At the PBEsol level, Ca2 F7 Y1 (space group C2/c, #15) shows an energy of formation of -3.98 eV per atom.
According to LDA, Ag1 Bi1 Mg1 (space group F-43m, #216) has an energy of formation of -0.17 eV per atom.
At the r2SCAN level, Cd1 Lu2 Mg1 Ni1 (space group P4mm, #99) shows an energy of formation of -0.30 eV per atom.
At the r2SCAN level, CuInMo2O8 (space group C2/m) shows an energy of formation of -1.83 eV per atom.
At the PBE level, Al1 Pd4 (space group I4/m, #87) shows an energy of formation of -0.51 eV per atom.
According to PBE, O2 Rb1 Sm1 (space group R-3m, #166) has an energy of formation of -2.58 eV per atom.
At the r²SCAN+rVV10 level, Ag1 Au1 O2 (space group I4_1/amd, #141) shows an energy of formation of -0.06 eV per atom.
According to PET-OMat-S (machine-learned potential), Ca1 Ni2 P2 (space group I4/mmm, #139) has an energy of formation of -0.87 eV per atom.
At the r²SCAN+rVV10 level, Ba3NPo (space group Pm-3m) shows an energy of formation of -1.04 eV per atom.
According to r2SCAN, NaLi3Au2Bi2 (space group Pm) has an energy of formation of -0.45 eV per atom.
At the r2SCAN level, B4 Dy1 Mo1 (space group Pbam, #55) shows an energy of formation of -0.69 eV per atom.
According to r2SCAN, Er1 O6 Sc1 W1 (space group P312, #149) has an energy of formation of -3.25 eV per atom.
According to r2SCAN, N3 P1 Ti1 (space group C2/c, #15) has an energy of formation of -1.02 eV per atom.
At the r2SCAN level, Ba2 Sn1 Zn3 (space group P6/mmm, #191) shows an energy of formation of -0.38 eV per atom.
According to PBE, Nb1 S5 Ta1 (space group Pm, #6) has an energy of formation of -0.61 eV per atom.
At the PBE level, L12 NiPt3 (space group Pm-3m, #221) shows an energy of formation of -0.07 eV per atom.